Compound & Space group & Method & Result \\
\hline
RhPdNi$_{2}$Sn$_{2}$ & P4mm & DFT-PBEsol & unit cell volume 91.77 Å³; number of formula units Z 1 \\
Mg$_{2}$InNbO$_{6}$ & R3 & r2SCAN+rVV10 & cell volume (hexagonal axes, 30 atoms) 333.3 Å³ \\
orthorhombic SmInO$_{3}$ & - & DFT-r2SCAN & cell volume V (Z = 4) 267.4 Å³ \\
Tl$_{2}$U$_{2}$O$_{7}$ & C2/m & DFT-r2SCAN & volume of the conventional unit cell 400.4 Å³; number of atoms in the cell 22 \\
CdTe & - & r2SCANh & cell volume (Z = 4) 281.8 Å³ \\
Fe$_{2}$CoNi$_{5}$ & Pmmm & DFT-PBE & unit cell volume 88.93 Å³; number of atoms in the cell 8 \\
MnF3 & Cmmm & r2SCAN+U & unit-cell volume 241.3 Å³; number of atoms in the cell 16 \\
InBN$_{2}$ & P3m1 & DFT-PBEsol & unit-cell volume (Z = 1) 41.53 Å³ \\
CoHf$_{6}$Br$_{15}$ & Im$\bar{3}$m & r2SCAN+rVV10 & conventional cell volume (44 atoms) 1186 Å³ \\
Cu3Au-type Ni$_{3}$Mn & - & DFT-PBEsol & unit-cell volume (4 atoms) 43.05 Å³ \\
TaTiW$_{5}$Mo & R3m & DFT-r2SCAN & cell volume V (hexagonal axes, 24 atoms) 386.5 Å³ \\
AlGaN$_{2}$ & P3m1 & optB86b-vdW & conventional cell volume 44.21 Å³; number of formula units Z 1; volume per atom 11.05 Å³ \\
GeAs$_{2}$O$_{4}$F$_{2}$ & C2/c & DFT-PBE & cell volume V (Z = 4) 709.9 Å³; volume per atom 19.72 Å³ \\
LiZr$_{2}$NiIn & Cmmm & LAK & conventional cell volume (Z = 4) 381.5 Å³; volume per atom 19.07 Å³ \\
Na2WTlF6 & Fm-3m & DFT-PBEsol & unit cell volume (Z = 4) 799.4 Å³ \\
Pb3SnS4 & P4/mmm & DFT-PBEsol & volume of the conventional unit cell (8 atoms) 201.8 Å³ \\
PbPtO4 & Cmmm & MACE-MPA-0 (machine-learned potential) & cell volume V (12 atoms) 160.5 Å³ \\
Al$_{2}$Ga$_{2}$NAs$_{3}$ & Cm & DFT-PBEsol & unit cell volume 306.3 Å³; number of formula units Z 2 \\
Ni3In2 & P-3m1 & r2SCAN-L & unit-cell volume 78.78 Å³; number of formula units Z 1 \\
CoPa$_{6}$Cl$_{15}$ & Im$\bar{3}$m & r2SCAN+U+rVV10 & volume of the conventional unit cell 1302 Å³; number of formula units Z 2; volume per atom 29.58 Å³ \\
Ba$_{2}$OsC$_{2}$ & P$\bar{3}$m1 & DFT-PBE & unit cell volume (Z = 1) 120.1 Å³; volume per atom 24.01 Å³ \\
LiI & P4/nmm & r2SCAN+D4 & volume of the conventional unit cell 773.6 Å³; number of atoms in the cell 28; volume per atom 27.63 Å³ \\
SbPS$_{2}$ & C2/c & r2SCAN+D4 & unit-cell volume (Z = 8) 839.4 Å³; volume per atom 26.23 Å³ \\
Ni$_{9}$Pb$_{2}$Ge & P$\bar{3}$m1 & DFT-r2SCAN & unit cell volume 151.1 Å³; number of formula units Z 1 \\
Hf$_{2}$ZrC$_{3}$ & I4/mmm & SevenNet-l3i5 (machine-learned potential) & unit cell volume (Z = 2) 153.3 Å³ \\
D023 HfAl3 & I4/mmm & DFT-HSE06 & unit-cell volume (Z = 4) 270.6 Å³ \\
HgZn$_{4}$S$_{5}$ & I$\bar{4}$ & Stillinger-Weber (force field) & unit cell volume 415.6 Å³; number of formula units Z 2; volume per atom 20.78 Å³ \\
MgIn$_{2}$P$_{2}$ & P6$_{3}$/mmc & r2SCAN+D4 & unit cell volume (Z = 2) 225.7 Å³; volume per atom 22.57 Å³ \\
Cs2ScGaS4 & Fddd & r2SCAN+rVV10 & cell volume (64 atoms) 2042 Å³ \\
TaAu$_{4}$ & I4/mmm & HSEsol & cell volume 169.5 Å³; number of formula units Z 2; volume per atom 16.95 Å³ \\
MgSnAs$_{2}$ & P$\bar{4}$m2 & r2SCAN+rVV10 & unit cell volume 109.0 Å³; number of formula units Z 1 \\
Mg$_{6}$GaAl & P4/mmm & DFT-PBEsol & cell volume V (8 atoms) 162.9 Å³; volume per atom 20.36 Å³ \\